First-principles data

* Mo₄O₇ (space group P-1), (0 1 0)-oriented surface: PET-MAD, on structures that it relaxed and DFT didn't (remark: on (010), with the saddle 0.32 eV below the gas) energy barrier for dissociating gaseous H₂ on the surface from a machine learning force field (MLFF), with structures optimised by the same model 0.00 eV